Computed values

crystal; symmetry; method; ΔHf [eV per atom]
tetragonal CsNaPbTe₂; I-4m2; DFT (r2SCAN); -0.9
cubic ordered Cd₀.₇₅Zn₀.₂₅S; P-43m; DFT (r2SCAN); -0.8
rhombohedral K₂LiAlH₃F₃; R3m; DFT (r2SCAN); -1.9
hexagonal Na₂CuBe₃P₃; P-6m2; r2SCAN+rVV10; -0.4